First-principles data

When tetragonal NaTaO3 in P4/mbm is calculated with r2SCAN+rVV10, the net moment is 0.0 μB per atom.
We ran r²SCAN on Sr3Ca12La in P4/mmm and found that its net moment is 0.0 μB per atom.
We ran r2SCAN+U on CaPu2F11 in Ibam and found that its net moment is 0.5 μB per atom.
We ran r²SCAN on Dy2RhCu in Fm-3m (remark: 4f moments left out) and found that its net moment is 0.0 μB per atom.
When 1T-MnSe2 (+0.75% biaxial strain in the (0001) plane) is calculated with HSE06, the net moment is 1.0 μB per atom. As measured, MnSe2 (P-3m1) has a saturation moment per atom of 1.3 μB (monolayer, film, approximate, MBE-grown on GaSe-seeded GaAs).
We ran OFR2 on Ni2Co3Ru5 in Amm2 (Amm2 order with 60% unlike pairs) and found that its net moment is 0.4 μB per atom.
We ran HSE06 on CoPdNi2 in R-3m (remark: doubtful: the cell isn't fully relaxed) and found that its net moment is 0.9 μB per atom.
When AgCuCr2O4 in P-6m2 is calculated with r2SCAN+U, the net moment is 0.0 μB per atom.
When CsWF6 in C2/c is calculated with r2SCAN+U, the net moment is 0.1 μB per atom.
We ran r2SCAN+U on BaSr7Cu2Co6O24 in Amm2 and found that its net moment is 0.4 μB per atom.
We ran PBEsol+SOC on Sc2MnFeIr2Al2 in P-4m2 and found that its net moment is 0.4 μB per atom.
When MnSnSb2O8 in Cmmm is calculated with r2SCAN+U, the net moment is 0.0 μB per atom.